Simulation summary

intermetallic La2SrIn (space group P4/mmm) by LDA (remark: doubtful) → density of states N(E) averaged over approximately EF ± 0.2 eV 1.624 states/eV per atom
intermetallic AgCu (space group P4/mmm), +2% strain along the [100] axis, no transverse cell relaxation by BEEF-vdW → density of states N(E) averaged over approximately EF ± 0.2 eV 0.300 states/eV per atom, E_strain 2.499 meV per atom, uniaxial normal stress (compression negative) 2.643 GPa
HfZrCo2Ni2Zn2 (space group P-4m2) by TM → density of states N(E) averaged over approximately EF ± 0.2 eV 0.763 states/eV per atom
intermetallic Y2Pt3AuAl2 (space group P3m1) by N12-SX → density of states N(E) averaged over approximately EF ± 0.2 eV 0.457 states/eV per atom
intermetallic NbAu (space group P4/mmm), under biaxial strain of +1% in the (001) plane by rSCAN → density of states N(E) averaged over approximately EF ± 0.2 eV 0.710 states/eV per atom, Fermi velocity averaged over the Fermi surface 5.786 10⁵ m/s
intermetallic Cr3NiAl4 (space group P4/mmm) by PBEsol → density of states N(E) averaged over approximately EF ± 0.2 eV 0.598 states/eV per atom, spin polarisation in the vicinity of the Fermi level -22.03 %, maximum spin magnetic moment on a single atom 2.448 μ_B
gold antimonide AuSb (space group Cmcm) by BEEF-vdW → density of states N(E) averaged over approximately EF ± 0.2 eV 0.432 states/eV per atom, Fermi velocity averaged over the Fermi surface 7.316 10⁵ m/s
intermetallic Hf5IrGa2 (space group I4/mmm) by vdW-DF-C09 → density of states N(E) averaged over approximately EF ± 0.2 eV 0.737 states/eV per atom
TaTiCo2 (space group P4/mmm), -3% uniaxial strain along [001] by r2SCAN → density of states N(E) averaged over approximately EF ± 0.2 eV 1.160 states/eV per atom, Fermi velocity averaged over the Fermi surface 3.358 10⁵ m/s, E_strain 5.582 meV per atom, uniaxial normal stress (compression negative) -5.615 GPa
hexagonal ZrO, +1.6% axial strain in the [1-100] direction by optPBE-vdW → density of states N(E) averaged over approximately EF ± 0.2 eV 0.052 states/eV per atom, E_strain 2.753 meV per atom, uniaxial normal stress (compression negative) 4.216 GPa
Sc2CuAl3 (space group P3m1) by r2SCAN → density of states N(E) averaged over approximately EF ± 0.2 eV 0.542 states/eV per atom, G_VRH 61.61 GPa, Hill-averaged Young's modulus 148.4 GPa, C11 201.4 GPa, C12 52.83 GPa, C13 54.77 GPa
CaLaCu (space group Cmcm), on the lattice of CaLaNi by r²SCAN+rVV10 → density of states N(E) averaged over approximately EF ± 0.2 eV 0.950 states/eV per atom